DFT results

orthorhombic Cu2ZnSiSe2S2 (Fmm2, no. 42) by r2SCAN => modulus of rigidity 34.6 GPa, E-modulus 90.5 GPa, ν 0.31, crystallographic density Dx 4.73 g/cm3, bulk modulus under hydrostatic loading 79.0 GPa, universal anisotropy 0.74
trigonal BaSr2Te3 (P-3m1, no. 164), hole-type charge carriers by HSE06 with spin–orbit coupling => S at carrier concentration 1e+18 cm⁻³ and T = 600 K 552 uV/K, S at carrier concentration 1e+19 cm⁻³ and T = 600 K 356 uV/K, S at carrier concentration 1e+20 cm⁻³ and T = 600 K 172 uV/K
cubic Fr2WBr6 (Fm-3m, no. 225) by r²SCAN+U+rVV10 => calculated energy band gap 1.6 eV
Y5Si3 (P63/mcm) by PBE0 => E_form -0.8 eV atom⁻¹
orthorhombic Cu3Sn(001)/monoclinic NdSe2(100) by r²SCAN+rVV10 with HSE06 band edges (remark: this method failed a lab check: a barrier's change between two metals on one substrate; 4f levels left out) => Schottky barrier height for electrons -0.23 eV, Schottky barrier height for holes 0.67 eV
monoclinic Fe2PdO5 (C2/c, no. 15) by r²SCAN+U => mean Bader basin volume V_Bader of Fe 7.8 Å³, mean Bader basin volume V_Bader of Pd 10.9 Å³, mean Bader basin volume V_Bader of O 11.7 Å³
CaPt2GaPb (P4/nmm) by MACE-MPA-0 (machine-learned potential) => B0 69 GPa
BaSc2O4 (C2/c) by r2SCAN => crystallographic density Dx 4.94 g/cm3, decomposition energy (negative if stable) -1 meV atom⁻¹, E_coh per atom 6.67 eV atom⁻¹
tetragonal ZrTi3Mn2 (P4/mmm, no. 123) by HISS => calculated energy band gap 0.0 eV
cubic lutetium stannate (Fd-3m, no. 227), Sn-on-Lu antisite (SnLu) by r²SCAN with HSE06 band edges => zero-phonon transition energy for hole capture by the q = -1 defect 2.82 eV, relaxation energy for hole capture in charge state -1 1.07 eV, mean phonon energy ħω for hole capture at q = -1 51 meV, lower-bound Huang-Rhys factor for capture of a hole by the defect with charge -1 20.8, ΔEb (classical, nonradiative hole capture, q = -1) 0.71 eV, PL band maximum ħω_max for radiative capture of a VBM hole in charge state -1 1.75 eV
Co5Pt (Cmmm) by PET-OMat-S (machine-learned potential) => softest optical mode frequency at q = 0 (negative if unstable) 117.7 cm-1
tetragonal NdSCl (P4/nmm, no. 129) by r2SCAN => softest optical mode frequency at q = 0 (negative if unstable) 68.84 cm-1
Ge2S3Te, two-dimensional structure, ε_biax = -1.6% in plane by r²SCAN+rVV10 => E_vac − EF 5.2 eV
tetragonal In3GaAl2As6 (P-4m2, no. 115) by PET-OMAD-S+D3(BJ) (machine-learned potential) => Voigt–Reuss–Hill shear modulus 28.33 GPa, Young's modulus (Voigt–Reuss–Hill average) 74.14 GPa, elastic constant C11 111.1 GPa, elastic constant C12 29.99 GPa, elastic constant C13 52.33 GPa, elastic constant C33 88.79 GPa
monoclinic Ca4FeNi2C5 (C2/m, no. 12) by r2SCAN => elastic constant C44 32.6 GPa, elastic constant C55 74.1 GPa, elastic constant C66 16.6 GPa, elastic constant C15 -22.0 GPa, elastic constant C25 2.6 GPa, elastic constant C35 -19.7 GPa
monoclinic SrCd2PbTeSe3 (Pm, no. 6) by PBEsol (remark: without LO-TO splitting) => highest optical phonon frequency at Γ 198 cm-1